Computed values

[r2SCAN] AgPdCsAs₂ (P2₁/m, no. 11): volume of the conventional unit cell (10 atoms) = 304.6 Å³, volume per atom = 30.46 Å³
[r2SCAN] Zr₉PdMg₂₀O₄₀ (C2/m, no. 12): volume of the conventional unit cell (Z = 2) = 1789 Å³, volume per atom = 12.78 Å³
[rSCAN] zincblende AlN: volume of the conventional unit cell (Z = 4) = 83.45 Å³
[PBE+D3] C15 Laves phase Ir₂Ce: volume of the conventional unit cell (Z = 8) = 430.3 Å³
[r2SCAN] SiGe (Pmma, no. 51): volume of the conventional unit cell = 85.33 Å³, number of formula units Z = 2, volume per atom = 21.33 Å³
[r2SCAN] CuBF₅ (C2/c, no. 15): volume of the conventional unit cell (28 atoms) = 341.9 Å³, volume per atom = 12.21 Å³
[r2SCAN] Ti₂ZrTe₄ (C2/m, no. 12): volume of the conventional unit cell = 360.1 Å³, number of formula units Z = 2
[r2SCAN] KHg2 (P6/mmm): volume of the conventional unit cell = 93.12 Å³, number of formula units Z = 1
[BEEF-vdW] AlGaRh₂Fe₂Ti₂ (P-4m2, no. 115): volume of the conventional unit cell = 106.9 Å³, number of formula units Z = 1, volume per atom = 13.36 Å³
[PET-OMat-S (machine-learned potential)] Ga₂Y (P6/mmm, no. 191): volume of the conventional unit cell (3 atoms) = 63.41 Å³, volume per atom = 21.14 Å³
[rev-vdW-DF2] GeSb₂S₄ (I-4m2, no. 119): volume of the conventional unit cell = 323.7 Å³, number of atoms in the cell = 14
[r2SCAN] Ga₂MoTi₂ (P4/mbm, no. 127): volume of the conventional unit cell = 156.7 Å³, number of formula units Z = 2